Computed values

At the SOGGA level, CuAu-ordered CuInS2 (P-4m2) shows a cell volume (4 atoms) of 82.12 Å³. According to PBEsol, AlGa3O6 (R3) has a volume of the conventional unit cell (hexagonal axes) of 282.9 Å³ and a number of formula units Z of 3. According to PBEsol, AuGa2 (Fm-3m) has a conventional cell volume (Z = 4) of 225.0 Å³ and a volume per atom of 18.75 Å³. At the vdW-DF-cx level, PdIr2Si2 (P-3m1) shows a volume of the unit cell of 72.84 Å³, a number of formula units Z of 1 and a volume per atom of 14.57 Å³. According to r2SCAN, AuAlS2 (C2) has a unit cell volume of 360.3 Å³, a number of atoms in the cell of 16 and a volume per atom of 22.52 Å³. According to r2SCAN, MoSi (Cmmm) has a conventional cell volume of 56.91 Å³ and a number of atoms in the cell of 4. At the r2SCAN level, CrCoP (P-62m) shows a conventional cell volume of 103.2 Å³ and a number of atoms in the cell of 9. According to HSE06, MgBe2S3 (Cc) has a conventional cell volume of 402.2 Å³, a number of formula units Z of 4 and a volume per atom of 16.76 Å³. At the PBEsol level, Sr5N2SeS (Cm) shows a cell volume of 452.9 Å³ and a number of formula units Z of 2. According to r²SCAN+rVV10, fcc Ir (Fm-3m) has a volume of the conventional unit cell of 56.89 Å³ and a number of atoms in the cell of 4. According to PBE, Al4BiAs2Sb (R3m) has a unit cell volume (hexagonal axes, 24 atoms) of 659.1 Å³. At the LDA level, TaAg8 (I4/mmm) shows a unit cell volume (Z = 2) of 292.9 Å³. According to r²SCAN+U, Pu(PO4)F (Pnma) has a conventional cell volume of 378.0 Å³ and a number of formula units Z of 4. At the r2SCAN level, Sr2MnTaO6 (Fm-3m) shows a volume of the unit cell (Z = 4) of 501.2 Å³. According to PET-OMAD-S (machine-learned potential), Cu2In4AsPSe4 (C222) has a conventional cell volume of 599.2 Å³ and a number of atoms in the cell of 24. According to OFR2, CuPt-ordered Ga2AsSb (R3m) has a cell volume V (hexagonal axes) of 303.5 Å³, a number of formula units Z of 3 and a volume per atom of 25.29 Å³. According to PET-OMat-S (machine-learned potential), NbMoCr2N2 (P4mm) has a unit cell volume (Z = 1) of 65.96 Å³ and a volume per atom of 10.99 Å³. According to PBE, NaVS2 (R3m) has a unit-cell volume (hexagonal axes, 12 atoms) of 221.0 Å³. At the PET-OMAD-S (machine-learned potential) level, BaHfPt2 (Amm2) shows a unit cell volume of 200.7 Å³ and a number of formula units Z of 2. According to PBE, Au4Cu2Pd3In3 (P3m1) has a conventional cell volume (12 atoms) of 239.8 Å³. According to PBEsol, Zr2Ag2InSn3 (Fmmm) has a unit-cell volume of 658.6 Å³ and a number of atoms in the cell of 32. At the PBEsol level, TaRhPdAg (Pmmm) shows a unit cell volume (4 atoms) of 61.09 Å³. According to r2SCAN, W2Mn3B5 (Amm2) has a cell volume V (Z = 4) of 374.8 Å³ and a volume per atom of 9.370 Å³. At the r²SCAN+D4 level, Lu4Hf3Se12 (C2/m) shows a cell volume of 1001 Å³, a number of atoms in the cell of 38 and a volume per atom of 26.34 Å³. According to MACE-MPA-0 (machine-learned potential), Ti2CrCN2 (P3m1) has a volume of the conventional unit cell (Z = 1) of 54.62 Å³. According to PET-OMat-S (machine-learned potential), VW3CN3 (Pmm2) has a conventional cell volume of 80.12 Å³ and a number of atoms in the cell of 8. At the r2SCAN level, CaTiVCoCu (R-3m) shows a volume of the conventional unit cell (hexagonal axes) of 1131 Å³ and a number of formula units Z of 12. According to r²SCAN+rVV10, stannous bromide (SnBr2) (Pnma) has a unit cell volume of 367.6 Å³ and a number of atoms in the cell of 12. According to PET-OMat-S (machine-learned potential), GdCuGa2 (Cmmm) has a volume of the unit cell (Z = 4) of 305.3 Å³ and a volume per atom of 19.08 Å³. According to GFN1-xTB (tight binding), zinc-blende aluminium phosphide (F-43m) has a cell volume V of 172.0 Å³ and a number of atoms in the cell of 8. At the r2SCAN level, CaRhSn3 (I4mm) shows a conventional cell volume (10 atoms) of 249.4 Å³. According to PBEsol+D3(BJ), AgBGe4N4 (P-43m) has a unit cell volume (Z = 1) of 299.0 Å³.